DFT results

According to r²SCAN, SrAgO2 in P4/mmm, no. 123 has a unit cell volume of 59.32 Å³ and a number of atoms in the cell of 4.
According to r²SCAN+U, Sr5Co2Fe2O11 in Immm has a unit cell volume of 533.2 Å³ and a number of formula units Z of 2.
At the r²SCAN+rVV10 level, Cs3P2 in C2/c shows a volume of the unit cell (20 atoms) of 746.4 Å³ and a volume per atom of 37.32 Å³.
At the GGA-PBE level, Cs3LiPb4 in Cmcm, no. 63 shows a unit-cell volume of 1575 Å³ and a number of formula units Z of 4.
According to r²SCAN+rVV10, MnSb2 in P43212, no. 96 has a unit cell volume (Z = 4) of 336.7 Å³.
According to optB86b-vdW, Ge5Si3S16 in P1, no. 1 has a unit cell volume of 575.3 Å³ and a number of formula units Z of 1.
According to optB88-vdW, SrCu3Zn2 in P6/mmm has a cell volume V (Z = 1) of 102.0 Å³.
According to GGA-PBE, chalcopyrite AgGaS2 has a cell volume V (Z = 4) of 354.6 Å³ and a volume per atom of 22.16 Å³.
According to GGA-PBEsol, RuNbO4 in Cmmm, no. 65 has a unit-cell volume of 131.8 Å³, a number of atoms in the cell of 12 and a volume per atom of 10.98 Å³.
According to r²SCAN, Mn3B4 in Immm has a cell volume V (Z = 2) of 114.1 Å³ and a volume per atom of 8.150 Å³.
According to r²SCAN+U, Cs2PaNp3O12 in P-1, no. 2 has a volume of the unit cell (Z = 1) of 351.7 Å³ and a volume per atom of 19.54 Å³.
According to PET-OMat-S (machine-learned potential), TiS2 in I4/m, no. 87 has a unit cell volume (24 atoms) of 542.2 Å³.